Computed values

Compound & Space group & System & Method & Remark & Result \\
\hline
BeLiAs & P4/nmm, #129 & n-type conduction & r2SCAN+SOC & - & highest power factor over relaxation time (with a coefficient of at least 100 microvolt per K, 300 K) 4.4 ×10¹⁰ W/(m K² s) \\
PdS2 & C2/m, #12 & n-type conduction & r2SCAN+SOC & The undoped crystal's own electrons and holes change the coefficient by 10 μV/K or more up to 10¹⁹ per cm³ at 300 K, up to 10²⁰ at 600 K and up to 10²⁰ at 900 K, and the second set's often at heavier doping and lower temperature too. Those values hang on the gap, and on giving electrons and holes the same relaxation time. r2SCAN usually makes a gap too narrow. HSE06 gives these bands a gap of 0.84 eV & highest power factor over relaxation time (300 K) 18 ×10¹⁰ W/(m K² s); highest power factor over relaxation time (600 K) 53 ×10¹⁰ W/(m K² s); highest power factor over relaxation time (900 K) 88 ×10¹⁰ W/(m K² s) \\
AuP & Imma & electrons & HSE06+SOC & - & highest power factor over relaxation time (with a coefficient of at least 100 microvolt per K, 300 K) 4.4 ×10¹⁰ W/(m K² s); highest power factor over relaxation time (with a coefficient of at least 100 microvolt per K, 600 K) 15 ×10¹⁰ W/(m K² s); highest power factor over relaxation time (with a coefficient of at least 100 microvolt per K, 900 K) 47 ×10¹⁰ W/(m K² s) \\
GaCaGe & P6_3/mmc, #194 & n-type conduction & r2SCAN+SOC & The undoped crystal's own electrons and holes change the coefficient by 10 μV/K or more up to 10²¹ per cm³ at 300 K, up to 10²¹ at 600 K and up to 10²¹ at 900 K, and the second set's often at heavier doping and lower temperature too. Those values hang on the overlap, and on giving electrons and holes the same relaxation time. r2SCAN can close a real gap. HSE06 gives these bands no gap & highest power factor over relaxation time (600 K) 13 ×10¹⁰ W/(m K² s); highest power factor over relaxation time (900 K) 23 ×10¹⁰ W/(m K² s) \\
TiLaSbO6 & P312, #149 & holes in the valence band & r2SCAN+SOC & The holes are so heavy that they may hop rather than move in bands, which the calculation assumes & highest power factor over relaxation time (300 K) 18 ×10¹⁰ W/(m K² s); highest power factor over relaxation time (600 K) 24 ×10¹⁰ W/(m K² s); highest power factor over relaxation time (900 K) 27 ×10¹⁰ W/(m K² s) \\
La3ONS2 & C2/m, #12 & holes in the valence band & HSE06+SOC & - & highest power factor over relaxation time (300 K) 14 ×10¹⁰ W/(m K² s); highest power factor over relaxation time (600 K) 19 ×10¹⁰ W/(m K² s); highest power factor over relaxation time (900 K) 20 ×10¹⁰ W/(m K² s) \\
B20 RuSi & - & n-type conduction & r2SCAN+SOC & The undoped crystal's own electrons and holes change the coefficient by 10 μV/K or more up to 10¹⁹ per cm³ at 300 K, up to 10²¹ at 600 K and up to 10²¹ at 900 K, and the second set's often at heavier doping and lower temperature too. Those values hang on the gap, and on giving electrons and holes the same relaxation time. HSE06 gives these bands a gap of 0.64 eV & highest power factor over relaxation time (300 K) 62 ×10¹⁰ W/(m K² s); highest power factor over relaxation time (600 K) 82 ×10¹⁰ W/(m K² s); highest power factor over relaxation time (900 K) 55 ×10¹⁰ W/(m K² s) \\
Ca3Sr2Sb4 & P2_1/c, #14 & holes in the valence band & r2SCAN+SOC & The undoped crystal's own electrons and holes change the coefficient by 10 μV/K or more up to 10¹⁸ per cm³ at 300 K, up to 10²⁰ at 600 K and up to 10²⁰ at 900 K, and the second set's often at heavier doping and lower temperature too. Those values, of which some even have their sign reversed, hang on the gap, and on giving electrons and holes the same relaxation time. r2SCAN usually makes a gap too narrow. HSE06 gives these bands a gap of 0.52 eV & highest power factor over relaxation time (300 K) 8.6 ×10¹⁰ W/(m K² s); highest power factor over relaxation time (600 K) 21 ×10¹⁰ W/(m K² s); highest power factor over relaxation time (900 K) 21 ×10¹⁰ W/(m K² s) \\
TaLaS4 & I4_1/amd, #141 & n-type conduction & HSE06+SOC & - & highest power factor over relaxation time (300 K) 3.7 ×10¹⁰ W/(m K² s); highest power factor over relaxation time (600 K) 10 ×10¹⁰ W/(m K² s); highest power factor over relaxation time (900 K) 19 ×10¹⁰ W/(m K² s) \\
BiCuSnS4 & Imma & electrons & r2SCAN+SOC & The undoped crystal's own electrons and holes change the coefficient by 10 μV/K or more up to 10¹⁹ per cm³ at 300 K, up to 10²⁰ at 600 K and up to 10²⁰ at 900 K, and the second set's often at heavier doping and lower temperature too. Those values hang on the overlap, and on giving electrons and holes the same relaxation time. r2SCAN can close a real gap. HSE06 gives these bands a gap of 0.29 eV & highest power factor over relaxation time (300 K) 4.4 ×10¹⁰ W/(m K² s); highest power factor over relaxation time (600 K) 14 ×10¹⁰ W/(m K² s); highest power factor over relaxation time (900 K) 22 ×10¹⁰ W/(m K² s) \\
rucklidgeite (PbBi2Te4) & R-3m & electrons & HSE06+SOC & - & highest power factor over relaxation time (300 K) 4.0 ×10¹⁰ W/(m K² s); highest power factor over relaxation time (600 K) 19 ×10¹⁰ W/(m K² s); highest power factor over relaxation time (900 K) 39 ×10¹⁰ W/(m K² s) \\
Al2GaTe3 & C2/m, #12 & holes in the valence band & HSE06+SOC & - & highest power factor over relaxation time (300 K) 6.9 ×10¹⁰ W/(m K² s); highest power factor over relaxation time (600 K) 15 ×10¹⁰ W/(m K² s); highest power factor over relaxation time (900 K) 25 ×10¹⁰ W/(m K² s) \\
double perovskite Sr2AlTaO6 & Fm-3m & electrons & r2SCAN+SOC & - & highest power factor over relaxation time (300 K) 9.1 ×10¹⁰ W/(m K² s); highest power factor over relaxation time (600 K) 31 ×10¹⁰ W/(m K² s); highest power factor over relaxation time (900 K) 53 ×10¹⁰ W/(m K² s) \\
Sr4SbAsO & I4mm, #107 & n-type conduction & r2SCAN+SOC & - & highest power factor over relaxation time (with a coefficient of at least 100 microvolt per K, 900 K) 13 ×10¹⁰ W/(m K² s) \\
orthorhombic CdCu2GeS4 & - & holes in the valence band & r2SCAN+SOC & The undoped crystal's own electrons and holes change the coefficient by 10 μV/K or more up to 10¹⁹ per cm³ at 900 K, and the second set's often at heavier doping and lower temperature too. Those values hang on the gap, and on giving electrons and holes the same relaxation time. r2SCAN usually makes a gap too narrow. HSE06 gives these bands a gap of 1.67 eV & highest power factor over relaxation time (with a coefficient of at least 100 microvolt per K, 300 K) 9.6 ×10¹⁰ W/(m K² s) \\
monoclinic NbAlO4 & C2/m, #12 & holes in the valence band & r2SCAN+SOC & The holes are so heavy that they may hop rather than move in bands, which the calculation assumes & highest power factor over relaxation time (300 K) 12 ×10¹⁰ W/(m K² s); highest power factor over relaxation time (600 K) 15 ×10¹⁰ W/(m K² s); highest power factor over relaxation time (900 K) 16 ×10¹⁰ W/(m K² s) \\